Simulation summary

Formula, Symmetry, Functional, Remark, Result, measured
PtVO2, C2/m, r2SCAN+U, -, density ρ 9.56 g/cc; decomposition energy (negative if stable) 197 meV/atom; electronic density of states at the Fermi level N(E_F) 0.39 per eV per atom, -
calcite-type ScBO3, R-3c, r2SCAN meta-GGA, -, density ρ 3.44 g/cc; decomposition energy (negative if stable) -18 meV/atom; crystal binding energy relative to isolated atoms 7.02 eV atom⁻¹, density 3.45 g/cm³ (calcite type)
Y2ZnSe4, Fd-3m, r2SCAN meta-GGA, -, density ρ 4.93 g/cc; decomposition energy (negative if stable) 49 meV/atom; crystal binding energy relative to isolated atoms 4.60 eV atom⁻¹, -
BaFe2N2, Ibam, r2SCAN meta-GGA, elastically unstable, density ρ 5.15 g/cc, -